At the DFT (r2SCAN) level, a (010)-oriented FeMgCuLaO6 surface (space group No. 7) (top layer 2 O, then MgO) shows a filled surface states above valence top of 0.17 eV and a tensile surface stress averaged over directions of 1.4 N/m.

At the DFT (r2SCAN) level, the (110) surface of Ba2HfSnO6 (space group Fm-3m) (ending in half a plane of O over Ba2HfSnO2) shows a filled surface states above valence top of 0.41 eV, an empty surface states below conduction bottom of 1.43 eV and a tensile surface stress averaged over directions of 0.2 N/m.

At the DFT (r2SCAN) level, a (110)-oriented InS surface (space group No. 58) (top layer S, then S and In) shows a filled surface states above valence top of 0.10 eV and a tensile surface stress averaged over directions of -0.3 N/m.

At the DFT (r2SCAN) level, the (110) surface of Ca5Te3O14 (space group Cmce) (ending in Ca over half a plane of Ca2O2 and O) shows a filled surface states above valence top of 0.42 eV, an empty surface states below conduction bottom of 0.40 eV and a tensile surface stress averaged over directions of -0.4 N/m.

At the DFT (r2SCAN) level, a (10-10)-oriented CaAs2O6 surface (space group No. 162) (top layer half a plane of CaO2, then As) shows a filled surface states above valence top of 0.73 eV, an empty surface states below conduction bottom of 0.11 eV and a tensile surface stress averaged over directions of 0.2 N/m.

According to r²SCAN+rVV10, a (20-1)-oriented BaTe2F10 surface (space group No. 15) (top layer 2 F, then F) has a filled surface states above valence top of 0.13 eV and a tensile surface stress averaged over directions of 0.1 N/m.

According to r²SCAN+rVV10, a (100)-oriented Sn2Ca2S5 surface (space group No. 36) (top layer Sn2Ca2S5, then Sn2Ca2S5) has a filled surface states above valence top of 0.26 eV, an empty surface states below conduction bottom of 0.22 eV and a tensile surface stress averaged over directions of 0.5 N/m.

According to DFT (r2SCAN), the (110) surface of CaCu2O4 (space group I41/a) (ending in half a plane of Ca over O) has a filled surface states above valence top of 0.52 eV, an empty surface states below conduction bottom of 0.16 eV and a tensile surface stress averaged over directions of 1.5 N/m.

According to DFT (r2SCAN), the (100) surface of Zn2AlO2N (space group Cmc21) (ending in ZnO over AlN) has a filled surface states above valence top of 0.11 eV and a tensile surface stress averaged over directions of -0.9 N/m.

At the DFT (r2SCAN) level, a (001)-oriented SrGeO3 surface (space group No. 2) (top layer 2 Sr, then half a plane of O and O) shows a filled surface states above valence top of 0.20 eV and a tensile surface stress averaged over directions of -0.2 N/m.

At the DFT (r2SCAN) level, the (001) surface of WO3 (space group P212121) (ending in O over WO2) shows a filled surface states above valence top of 0.19 eV, an empty surface states below conduction bottom of 0.71 eV and a tensile surface stress averaged over directions of 1.4 N/m.

According to DFT (r2SCAN), a (10-1)-oriented Gd2Si2O7 surface (space group No. 14) (top layer O, then O, O and O) has a filled surface states above valence top of 0.47 eV and a tensile surface stress averaged over directions of 1.6 N/m.

According to DFT (r2SCAN), a (111)-oriented MoMgBa2O6 surface (space group No. 225) (top layer half a plane of Mg, then BaO3) has a filled surface states above valence top of 0.12 eV and a tensile surface stress averaged over directions of -0.9 N/m.

According to DFT (r2SCAN), a (01-12)-oriented NbLiF6 surface (space group No. 148) (top layer F, then 2 F) has a filled surface states above valence top of 0.18 eV and a tensile surface stress averaged over directions of 0.1 N/m.

According to DFT (r2SCAN), a (010)-oriented BeZn3O4 surface (space group No. 31) (top layer Zn2O2, then BeO) has a filled surface states above valence top of 0.16 eV and a tensile surface stress averaged over directions of -1.1 N/m.

At the r²SCAN+U level, the (100) surface of sarcopside-type Ni3(PO4)2 (space group P21/c) (ending in O over NiPO2) shows a filled surface states above valence top of 0.14 eV, an empty surface states below conduction bottom of 0.42 eV and a tensile surface stress averaged over directions of 0.9 N/m.

According to r²SCAN+U, a (110)-oriented BaNiS2O8 surface (space group No. 12) (top layer O, then S, O and 2 O) has a filled surface states above valence top of 0.88 eV, an empty surface states below conduction bottom of 0.52 eV and a tensile surface stress averaged over directions of 0.1 N/m.

According to r²SCAN+rVV10, a (2-1-15)-oriented InSiS3 surface (space group No. 162) (top layer S (out of In2S6), then 3 S (out of In2S6), Si, In2S3 (out of In2S6), Si, Si, In2S5 (out of In2S6) and Si) has a filled surface states above valence top of 0.93 eV and a tensile surface stress averaged over directions of 0.2 N/m.

At the r²SCAN+U level, a (001)-oriented MnBaP2O7 surface (space group No. 2) (top layer BaO, then PO2) shows a filled surface states above valence top of 0.53 eV and a tensile surface stress averaged over directions of -0.4 N/m.

At the DFT (r2SCAN) level, the (011) surface of SrCuScTe2S (space group Cmcm) (ending in Cu over Te) shows a filled surface states above valence top of 0.31 eV and a tensile surface stress averaged over directions of 0.8 N/m.

According to DFT (r2SCAN), the (10-11) surface of Sr3(BO3)P (space group P63/mmc) (ending in half a plane of P over Sr) has a filled surface states above valence top of 0.54 eV, an empty surface states below conduction bottom of 1.25 eV and a tensile surface stress averaged over directions of 1.2 N/m.

According to DFT (r2SCAN), a (102)-oriented BiGd3O7 surface (space group No. 2) (top layer 3 O, then 3 O and O) has a filled surface states above valence top of 0.40 eV, an empty surface states below conduction bottom of 0.13 eV and a tensile surface stress averaged over directions of 2.1 N/m.

At the DFT (r2SCAN) level, a (010)-oriented beta-CuAgPO4 surface (top layer AgCuO2, then O) shows a filled surface states above valence top of 0.29 eV, an empty surface states below conduction bottom of 0.42 eV and a tensile surface stress averaged over directions of 0.3 N/m.